DFT results

| Crystal | Symmetry | Theory | Calculated band gap [eV] |
|---|---|---|---|
| tetragonal Eu1 Os1 Si1 | P4/nmm, No. 129 | HSE | 0.00 |
| monoclinic Ge1 Hf2 Pt2 Sn1 | Pm, No. 6 | HSE | 1.33 |
| Cu3Au-type HfPt3 | - | HSE | 0.00 |
| KRbCdSnCl6 | R3 | r²SCAN | 2.58 |